{"formula": "WCoSi", "sg": "Imma, orthorhombic", "xc": "r2SCAN", "shear modulus G [GPa]": 188.3}
{"formula": "sodium orthothioborate (Na3BS3)", "sg": "R32, rhombohedral", "xc": "PBE", "shear modulus G [GPa]": 8.7}
{"formula": "Sc2CF2", "sg": "P-3m1, trigonal", "xc": "r2SCAN+rVV10", "shear modulus G [GPa]": 64, "modulus of elasticity [GPa]": 154}
{"formula": "TbS", "sg": "Fm-3m", "xc": "r2SCAN", "shear modulus G [GPa]": 48, "modulus of elasticity [GPa]": 125}
{"formula": "DyRu3B2", "sg": "P6/mmm, hexagonal", "xc": "PBE", "shear modulus G [GPa]": 108, "modulus of elasticity [GPa]": 278}
{"formula": "MgTi3N", "sg": "Pm-3m, cubic", "xc": "r2SCAN", "shear modulus G [GPa]": 86, "modulus of elasticity [GPa]": 217}
{"formula": "Rb2CaSnPo4", "sg": "I-42m, tetragonal", "xc": "r2SCAN+rVV10", "shear modulus G [GPa]": 8.7, "modulus of elasticity [GPa]": 22.3}
{"formula": "iron diboride (FeB2)", "sg": "P6/mmm, hexagonal", "xc": "r2SCAN", "shear modulus G [GPa]": 124, "modulus of elasticity [GPa]": 312}
{"formula": "NaH2PO4", "sg": "Fdd2", "xc": "r2SCAN", "shear modulus G [GPa]": 23, "modulus of elasticity [GPa]": 57}
{"formula": "ZnMo3S4", "sg": "P1, triclinic", "xc": "r2SCAN", "shear modulus G [GPa]": 45, "modulus of elasticity [GPa]": 116}
{"formula": "elemental silicon (Si)", "sg": "P6_122, hexagonal", "xc": "r2SCAN", "shear modulus G [GPa]": 50.4, "modulus of elasticity [GPa]": 127, "experiment": "Si (Fd-3m): shear modulus = 64 GPa (300 K), Young's modulus = 169 GPa (single crystal, bulk crystal)"}
{"formula": "Zr2Rh2PbBi", "sg": "P-4m2, tetragonal", "xc": "r2SCAN", "shear modulus G [GPa]": 35, "modulus of elasticity [GPa]": 96}
{"formula": "ZrGeAs", "sg": "P4/nmm, tetragonal", "xc": "r2SCAN", "shear modulus G [GPa]": 66, "modulus of elasticity [GPa]": 166}
{"formula": "Rh3Ge", "sg": "Pm-3m, cubic", "xc": "r2SCAN", "shear modulus G [GPa]": 65, "modulus of elasticity [GPa]": 179}
{"formula": "Cs2Hg3Po4", "sg": "C222, orthorhombic", "xc": "r2SCAN+rVV10", "shear modulus G [GPa]": 7.1, "modulus of elasticity [GPa]": 19.1}
{"formula": "CsMgInBi2", "sg": "I-4m2, tetragonal", "xc": "r2SCAN+rVV10", "shear modulus G [GPa]": 14.2, "modulus of elasticity [GPa]": 35.4}
{"formula": "BaNiSi2O6", "sg": "I4/mmm, tetragonal", "xc": "r2SCAN+rVV10", "shear modulus G [GPa]": 40, "modulus of elasticity [GPa]": 105}
{"formula": "MnFeO3(OH)", "sg": "P2_1, monoclinic", "xc": "r2SCAN+U", "shear modulus G [GPa]": 112, "modulus of elasticity [GPa]": 278}
{"formula": "MnBe2P2", "sg": "P-3m1", "xc": "r2SCAN+rVV10", "shear modulus G [GPa]": 59.4, "modulus of elasticity [GPa]": 148}
{"formula": "Ti6SnBSb", "sg": "P-6", "case": "no spin", "xc": "r2SCAN", "shear modulus G [GPa]": 81, "modulus of elasticity [GPa]": 202}
{"formula": "La2Mn3O9", "sg": "P-3m1", "xc": "r2SCAN", "shear modulus G [GPa]": 118, "modulus of elasticity [GPa]": 297}
{"formula": "LaCu2Ge2", "sg": "I4/mmm, tetragonal", "xc": "PBE", "shear modulus G [GPa]": 50.9, "modulus of elasticity [GPa]": 129}
{"formula": "V2SnSb3", "sg": "Cmcm, orthorhombic", "xc": "r2SCAN", "shear modulus G [GPa]": 41, "modulus of elasticity [GPa]": 103}
{"formula": "Th3C", "sg": "Immm, orthorhombic", "xc": "r2SCAN", "shear modulus G [GPa]": 17, "modulus of elasticity [GPa]": 46}
{"formula": "UNiRuSi2", "sg": "P4/nmm", "xc": "r2SCAN", "shear modulus G [GPa]": 74.2, "modulus of elasticity [GPa]": 193}
{"formula": "TbMg7", "sg": "R-3m", "case": "no spin", "xc": "PBE", "shear modulus G [GPa]": 12, "modulus of elasticity [GPa]": 33}
{"formula": "GdSc2Be3Si3", "sg": "P-6m2, hexagonal", "xc": "r2SCAN", "shear modulus G [GPa]": 88.5, "modulus of elasticity [GPa]": 205}
{"formula": "zinc-blende indium(III) nitride", "xc": "r2SCAN+rVV10", "shear modulus G [GPa]": 54, "modulus of elasticity [GPa]": 143}
{"formula": "Nd3B2N4", "sg": "Immm", "xc": "PBE", "shear modulus G [GPa]": 88.6, "modulus of elasticity [GPa]": 221}
{"formula": "RbSnS4", "sg": "P2_1/c, monoclinic", "xc": "r2SCAN+rVV10", "shear modulus G [GPa]": 12, "modulus of elasticity [GPa]": 30}
{"formula": "LiCaAl3N4", "sg": "I4_1/a, tetragonal", "xc": "r2SCAN+rVV10", "shear modulus G [GPa]": 87, "modulus of elasticity [GPa]": 215}
{"formula": "BaHgPb", "sg": "P-3m1, trigonal", "xc": "r2SCAN", "shear modulus G [GPa]": 13, "modulus of elasticity [GPa]": 34}